Task: estimate the r2SCAN result for amorphous Zr0.6Tm0.4O1.8 on InP (remark: a learned potential made the glass; this method failed its lab check).
Answer: insulator density 6.570 g/cm³ and insulator's optical permittivity 4.123

Q: What does r2SCAN give for amorphous Tm0.7Al0.3O0.91N0.39 on SiGe3 (remark: a learned potential made the glass; this method failed its lab check)?
A: The insulator density is 7.761 g/cm³ and the insulator's optical permittivity is 4.187.

Q: What does r2SCAN give for the GaN–Si0.7P0.3O1.84N0.2 interface (remark: a learned potential made the glass)?
A: The insulator density is 2.26 g/cm³ and the insulator's optical permittivity is 2.24.

Task: estimate the r2SCAN result for the 3C-SiC–Al0.5Ti0.5O1.5N0.17 interface (remark: a learned potential made the glass; this method failed its lab check).
Answer: insulator density 3.185 g/cm³ and insulator's optical permittivity 3.924

Q: What does r2SCAN give for the 4H-SiC–Ti0.6Tb0.4O1.8 interface (remark: a learned potential made the glass)?
A: The insulator density is 5.376 g/cm³ and the insulator's optical permittivity is 4.337.